HSE06 run on Nd₃GdAl₄O₁₂ (Pm) finished: HSE06 BTE mean free path Λ_50 at 50% thermal conductivity accumulation at room temperature = 42.6 nm, relative contribution of four-phonon processes to the scattering of heat-carrying modes at room temperature, from the Boltzmann transport equation with HSE06 = 5.9 %, κ_L enhancement of the isotopically pure crystal over natural abundance at room temperature in HSE06 = 0.43 %